{"compound": "ScIrSi", "space_group": "Pnma, #62", "method": "DFT-r2SCAN", "energy of formation [eV/atom]": -1.23}
{"compound": "Ba2Sr2Os2O9", "space_group": "P321", "method": "DFT-r2SCAN", "volume [Å³/atom]": 14.5}